Computed values

At the SOGGA level, Pb2GeTe3 (space group Immm, #71) shows a unit cell volume of 362.9 Å³ and a number of atoms in the cell of 12.

At the r²SCAN+rVV10 level, K2SeAt6 (space group P4/mnc) shows a unit cell volume (18 atoms) of 745.7 Å³ and a volume per atom of 41.43 Å³.

According to r²SCAN+SOC, TaP (space group I41md) has a volume of the conventional unit cell (8 atoms) of 125.8 Å³.

At the SG4 level, AgGeSiAs2P (space group P1, #1) shows a unit cell volume (6 atoms) of 129.3 Å³.

At the hybrid DFT (HSE06) level, MoTa2W5 (space group Pm) shows a unit cell volume of 129.5 Å³ and a number of formula units Z of 1.

According to PET-OMat-S (machine-learned potential), Sc3In3Sn2GeAl3 (space group P-1, #2) has a conventional cell volume of 253.1 Å³ and a number of formula units Z of 1.

According to DFT (r2SCAN), CdPdPr (space group P-62m, #189) has a volume of the conventional unit cell (Z = 3) of 209.4 Å³ and a volume per atom of 23.27 Å³.

According to DFT (r2SCAN), ZnBeZr (space group P6_3mc, #186) has a cell volume of 91.92 Å³ and a number of formula units Z of 2.

According to PET-OMATPES (a learned potential that was trained on r²SCAN), at its own relaxed structure and not DFT's, Ga3Rh (space group P4_2/mnm, #136) has a unit cell volume of 276.8 Å³, a number of formula units Z of 4 and a volume per atom of 17.30 Å³.

At the r²SCAN+rVV10 level, ScTlGeBr6 (space group P312, #149) shows a volume of the conventional unit cell (Z = 1) of 297.9 Å³.

At the DFT (LDA) level, CsMgBr3 (cesium magnesium tribromide) (space group P6_3/mmc, #194) shows a volume of the unit cell of 301.6 Å³ and a number of atoms in the cell of 10.

At the MACE-MPA-0 (machine-learned potential) level, MoTi3ZrC4 (space group Cm, #8) shows a conventional cell volume of 213.8 Å³, a number of formula units Z of 2 and a volume per atom of 11.88 Å³.

At the r²SCAN+D3(BJ) level, SbAlO3 (space group R3m, #160) shows a volume of the conventional unit cell (hexagonal axes, 15 atoms) of 168.7 Å³.

According to DFT (r2SCAN), CuCoRhW (space group F-43m, #216) has a unit cell volume (Z = 4) of 209.0 Å³.

According to DFT (r2SCAN), GaFe2Ti3 (space group P4/mmm, #123) has a conventional cell volume of 81.84 Å³, a number of atoms in the cell of 6 and a volume per atom of 13.64 Å³.

According to SevenNet-l3i5+D3(BJ) (machine-learned potential), Al2PSb (space group R3m) has a unit cell volume (hexagonal axes, 12 atoms) of 291.9 Å³.

At the PET-OMAD-S (machine-learned potential) level, AgInC4P2N2 (space group Cmm2) shows a unit-cell volume of 600.5 Å³ and a number of formula units Z of 2.

According to DFT (r2SCAN), MoZr2Si2 (space group C2/m, #12) has a unit-cell volume of 350.4 Å³ and a number of formula units Z of 4.

According to DFT (r2SCAN), In2AlY3O9 (space group Cc, #9) has a unit-cell volume of 789.3 Å³ and a number of formula units Z of 4.

At the DFT-PBEsol level, Mg2SbN3 (space group C2/c) shows a unit cell volume of 305.1 Å³ and a number of atoms in the cell of 24.

At the DFT (r2SCAN) level, Be2Pt2Li (space group I4/mmm, #139) shows a unit cell volume (10 atoms) of 138.7 Å³ and a volume per atom of 13.87 Å³.

According to r²SCAN+rVV10, BaRaNH (space group R-3m, #166) has a volume of the conventional unit cell (hexagonal axes, Z = 6) of 590.2 Å³.

At the DFT-PBEsol level, BaPdH6 (space group R-3m) shows a volume of the conventional unit cell (hexagonal axes) of 272.3 Å³, a number of formula units Z of 3 and a volume per atom of 11.35 Å³.

According to DFT-PBEsol, SnNiPd2 (space group Fm-3m, #225) has a unit-cell volume of 236.7 Å³, a number of atoms in the cell of 16 and a volume per atom of 14.80 Å³.